* Mg2C3 (C2/m), at 600 K: r²SCAN lattice thermal conductivity κL of an individual 100 nm crystallite along the a axis 5.8 W/(m·K), grain-interior phonon thermal conductivity parallel to b at 100 nm grain size 4.8 W/(m·K), c-axis lattice thermal conductivity of a single 100 nm grain 5.5 W/(m·K)
* P63/mmc MgMoN2(0001) on Pnma Ca2GeO4(010): r2SCAN+rVV10 work per unit area to separate the interface into two free surfaces 1.93 J/m², minimum interfacial distance 1.97 angstrom, potential step due to the interface dipole 2.13 eV
* Cu₂AuSn₄ (R3̄m, rhombohedral): r²SCAN Cu–Au nearest-neighbor distance 2.66 angstrom, Cu–Sn nearest-neighbor distance 2.68 angstrom
* ordered In₀.₈₇₅Ga₀.₁₂₅P (F4̄3m, cubic): derived from HSE06 and from an estimate of the branch point (r2SCAN+rVV10) shifted branch-point energy relative to the conduction band minimum -0.705 eV
* K2Na2Nd4Nb2O13 (C2/c): r²SCAN E_form -3.06 eV/atom
* Tl₂VBr₅Cl (I4mm, tetragonal): r2SCAN+U+rVV10 shifted to the HSE06 gap calculated onset energy in excess of the band gap Eg 0.08 eV, direct absorption edge (α = 10 μm⁻¹) 2.09 eV, direct-transition absorption coefficient α(589 nm) 11 per μm, maximum theoretical PV efficiency for a 0.5-micrometer-thick absorber (direct absorption only) 28.0 %
* CsNaVCl₆ (C2, monoclinic): r2SCAN+U+rVV10 energy above the convex hull 76 meV atom⁻¹, ρ 2.42 g/cm^3
* I-42d CuAlSe2(110) on F-43m AlAs(110): r2SCAN+rVV10 work per unit area to separate the interface into two free surfaces 1.51 J/m², minimum interfacial distance 2.34 angstrom, potential step due to the interface dipole 0.0949 eV
* Nb₅Se₈ (C2/m, monoclinic): r2SCAN+rVV10 ρ 6.72 g/cm^3, energy relative to competing phases 36 meV atom⁻¹, cohesion energy 5.26 eV/atom, Fermi-level density of states 0.28 per eV per atom
* BiZnF₅ (P2₁/c, monoclinic): r²SCAN calculated minimum direct energy gap 4.92 eV, calculated band gap with SOC 4.34 eV
* Na2CdMnBr6 (R3): HSE06 calculated energy gap 3.49 eV
* Pb₂In₂S₃Po₂ (P3̄m1, trigonal): PET-MAD-S 1.6 (machine-learned potential) (remark: doubtful: it includes the strain energy of another functional's geometry) E_form -0.48 eV/atom
* ordered Sc₀.₅Al₀.₅N (R3̄m, rhombohedral): GGA-PBEsol lowest q = 0 optical phonon frequency ν_opt (minus sign if imaginary) 217.2 1/cm, direction-averaged lattice contribution to the thermal conductivity at room temperature 27.70 W/(m·K), lattice thermal conductivity perpendicular to the c axis at room temperature 27.77 W/(m·K), c-axis lattice thermal conductivity at room temperature 27.57 W/(m·K), orientation-averaged phonon thermal conductivity at room temperature for isotopically pure material 27.70 W/(m·K)
* TiRh₄Pt₄ (Cm, monoclinic): r²SCAN smallest rhodium–rhodium separation d_min 2.67 angstrom, Rh–Pt nearest-neighbor distance 2.69 angstrom, Ti–Rh nearest-neighbor distance 2.69 angstrom, smallest platinum–platinum separation d_min 2.71 angstrom
* ScZr₂Ir₄Zn (R3̄m, rhombohedral): r²SCAN total DOS at the Fermi energy calculated with SOC 0.54 per eV per atom, SOC-corrected cohesive energy 6.12 eV/atom
* ScTiCoPd₅ (P4/mmm, tetragonal): r²SCAN maximum local moment m_max 1.81 μB, net magnetization 0.13 T, magnitude of the spin polarisation of the Fermi-level density of states 70 %, energy by which FM order is favored over the best competing order 21 meV per magnetic atom
* FePd₅Pt₂ (Pbam, orthorhombic): r²SCAN Fe-site μ_spin magnitude (incl. SOC) 3.56 μB, Pd-site μ_spin magnitude (incl. SOC) 0.26 μB, Pt-site μ_spin magnitude (incl. SOC) 0.33 μB, spin contribution to the total magnetic moment with SOC 5.32 μB per formula unit
* K2Te2 (P-62m): r2SCAN+rVV10 u_rms,∥c(K, 298 K) 0.180 angstrom, rms displacement of K perpendicular to c at 298 K 0.167 angstrom, u_rms,∥c(Te, 298 K) 0.137 angstrom, rms displacement of Te perpendicular to c at 298 K 0.185 angstrom
* Mg₂(SeO₃)F₂ (Pnma, orthorhombic): r2SCAN with HSE06 band edges (remark: only lower bounds) p-type pinning level above the valence band edge 1.03 eV, depth of the n-type pinning level below EC 2.15 eV
* TiFeAs (P6̄2m, hexagonal): r2SCAN+DMFT at 600 K with a fixed double counting percentage of magnetic-ion-derived states at the poorer edge of the DMFT gap Eg, reported as 0 if Eg is zero or set by a wide band 0.00 %
* Y₂NiGa₂ (C2/m, monoclinic): r²SCAN reflectance (λ = 450 nm) 43 %, reflectance (λ = 550 nm) 49 %, reflectance (λ = 633 nm) 52 %, reflectance (λ = 650 nm) 54 %
* V₂CSe₂ (P3̄m1, trigonal): r2SCAN+rVV10 V 3d electron count per atom (filled states) 3.8, V 3d-band center vs. EF (occupied states) -2.92 eV, C 2p electron count per atom (filled states) 3.4, C 2p-band center vs. EF (occupied states) -4.36 eV, Se 4p electron count per atom (filled states) 4.3, Se 4p-band center vs. EF (occupied states) -3.47 eV
* ordered BaIn₀.₅Al₃.₅ (P4̄m2, tetragonal): r²SCAN average Ba Bader charge 1.17 e, average In Bader charge -0.81 e, average Al Bader charge -0.22 e
* KAuH2 (R-3m): LDA (remark: doubtful: it relaxed to a cell whose proportions differ from the given one's by over 8%) lowest q = 0 optical phonon frequency ν_opt (minus sign if imaginary) 115.2 1/cm